At the GGA-PBEsol level, OsNb11 (Immm) shows a density of electronic states g(E) within roughly 0.4 eV on either side of the Fermi level of 1.082 states/eV per atom, a GH of 45.45 GPa, a Hill-averaged Young's modulus of 126.7 GPa, a ν_VRH of 0.394, a longitudinal wave velocity of the polycrystalline aggregate of 5.148 km/s and an aggregate shear-wave velocity VS of 2.152 km/s.
At the r²SCAN level, IrZr2Sc (Immm) shows a N(EF) with SOC of 0.77 per eV per atom and a binding energy per atom relative to free atoms (SOC included) of 5.93 eV atom⁻¹.
According to r2SCAN+rVV10, C4H8N2O2S (P-1) has a Bader volume averaged over C sites of 9.3 Å³, a Bader volume averaged over H sites of 5.4 Å³, a Bader volume averaged over O sites of 15.2 Å³, a Bader volume averaged over N sites of 9.8 Å³ and a Bader volume averaged over S sites of 24.9 Å³.
At the r2SCAN with HSE06 band edges level, VPd3 on an InGaAs2(001) substrate (remark: this method failed its lab check) shows an n-type SBH of 0.03 eV and a p-type SBH of 0.49 eV.
According to r²SCAN, Au4PdSc (C2/m) has a formation energy from the elements of -0.50 eV atom⁻¹.
According to r²SCAN, Sn5Cu6Yb3 (Immm) has an electronic density of states at the Fermi level N(EF) of 0.66 per eV per atom.
At the r²SCAN level, Sn2NiFeNb2 (I-42d) shows a powder SHG coefficient of 167 pm/V, a maximum second-order NLO coefficient d for co-polarized fundamental and SH waves of 228 pm/V and a Miller δ of 0.013 pm/V.
According to r2SCAN+rVV10, the C2/m TaAs2(20-1)/P-3m1 HfS2(0001) interface (remark: this method failed a lab check: work of separation) has a W_sep of 0.355 J m⁻².
According to r²SCAN, perovskite ZnGeO3 (Pnma) has a non-SOC r2SCAN band gap of 2.76 eV.
At the r2SCAN shifted to the HSE06 gap level, Mg3Ta2O8 (Cmce) shows a refractive index na at 589 nm of 1.90, a RI at 589 nm (along b) of 1.87 and a refractive index at 589 nm for light polarized along c of 1.89.
At the GW (G0W0 from r2SCAN) level, monoclinic LiYO2 (P21/c) shows a calculated minimum direct energy gap of 6.54 eV, a Z factor at the valence band edge of 0.78, a quasiparticle weight at the conduction band minimum of 0.85, a calculated energy gap including spin-orbit interaction of 6.53 eV and a calculated spin-orbit-corrected direct band-gap energy of 6.53 eV.
According to r²SCAN, Zn3Ti3O (Fd-3m) has a ħω_max of 62 meV.
According to r2SCAN+rVV10, BiMgCaI (R-3m) has a formation energy relative to the convex hull of 13 meV/atom, an atomisation energy per atom of 3.12 eV atom⁻¹, a D_calc of 4.87 g cm⁻³ and a formation energy per atom including spin-orbit coupling of -1.092 eV atom⁻¹.
According to r2SCAN+rVV10, amorphous In64Zn36 oxide (remark: a learned potential made the glass) has a material density of 6.553 g cm⁻³, a tensile modulus of 101.559 GPa, an average cation coordination of 5.118, an average bond length d_avg of 2.111 Å and an E_form of -1.697 eV atom⁻¹.
According to r2SCAN+rVV10, Cs3LiU2S6 (C2/m) has a volume per atom of 28.8 Å³/atom.
According to r²SCAN, CuPt2Mg8 (C2/m) has a CIE L* of 90, an a* value of -2, a b* (CIELAB color) of 5 and a chroma in the CIE L*a*b* colour space of 5.
According to r2SCAN+rVV10, C8H9NS (P21/c) has a volume per atom of 9.6 Å³/atom.
At the r2SCAN+rVV10 level, Pb(111)/wurtzite-structured BeO(10−10) (remark: this method failed a lab check: a work of adhesion's change between two substrates) shows a W_sep of 0.39 J m⁻² and an adhesion work (no more than twice the surface energy of the metal) of 0.39 J m⁻².
According to r²SCAN, Hf4N (Pm-3m) has a mean atoms-in-molecules (AIM) charge on Hf of 0.52 e and a mean atoms-in-molecules (AIM) charge on N of -2.07 e.
At the r2SCAN+U level, Co2NiLiF8 (Cmmm) shows a volume per atom of 10.9 Å³/atom.
At the r²SCAN level, VLaGe (P4/nmm) shows a D_calc of 6.43 g cm⁻³.
At the an optimally tuned hybrid (PBE-based, with a spin-orbit correction) level, YScB2N4 (R-3m) shows a calculated energy difference ΔEg between the smallest direct and fundamental band gaps using the optimally tuned (OT) hybrid of 0.58 eV.
At the r²SCAN level, Mn3BaGe2 (P63/mmc) shows a net magnetization of 0.60 μ_B/atom.
At the optB88-vdW level, a two-dimensional crystal of Cs2O (remark: without LO-TO splitting) shows a maximum zone-center phonon frequency (no LO-TO splitting) of 340 1/cm.